First-principles data

crystal; symmetry; case; functional; remark; result
Ag2GeO3; P212121; H_i defect; r2SCAN with HSE06 band edges; -; "transition level ε(+/0) measured from the VBM 1.23 eV; donor ionization energy (+/0) 0.08 eV"
ZrB2 (10-11) on a BeO (11-20) substrate; -; -; r2SCAN+rVV10 with HSE06 band edges; this method failed a lab check: a barrier's change between two metals on one substrate; "n-type SBH 4.59 eV; p-type SBH 5.00 eV"
Sr4PtTi3O12; P4/m; at 300 K; r²SCAN; -; "phonon thermal conductivity along the a axis 3.7 W/m·K; LTC along the b-axis 3.7 W/m·K; κph ∥ c 3.6 W/m·K"
zinc-blende BP; F-43m; -; a photovoltaic cell's simulation (drift-diffusion, with HSE06's gap and AMSET on r2SCAN's bands); -; photovoltaic efficiency η in sunlight 0 %
Ag5AlCl8; I-4m2; -; r²SCAN; -; r2SCAN gap without SOC 2.20 eV
Cu2Zn; Cmmm; -; r²SCAN; -; electronic DOS at the Fermi energy 0.26 per eV per atom
Sc8Ag2In; C2/m; -; r²SCAN; -; electronic DOS at the Fermi energy 0.75 per eV per atom
Cs3LaY2S6; Cm; -; GGA-PBEsol; -; "lowest optical-branch frequency at the BZ center (negative for an imaginary mode) 56.54 1/cm; mean electronic dielectric constant ε∞ 5.136; zero-frequency electronic refractive index (directional average) 2.266"